| compound | space group | functional | result |
|---|---|---|---|
| NaTi<sub>2</sub>N<sub>3</sub> | Cmcm, #63 | r²SCAN | conventional cell volume (24 atoms) 292.6 Å³ |
| TiMgGa | P6<sub>3</sub>/mmc, #194 | GGA-PBEsol | volume of the unit cell (6 atoms) 100.4 Å³ |
| SrCaGe | Pnma, #62 | r²SCAN | unit cell volume 365.6 Å³; number of atoms in the cell 12 |
| SrMg<sub>2</sub>Cu | Cmcm, #63 | GGA-PBEsol | unit-cell volume 391.0 Å³; number of formula units Z 4 |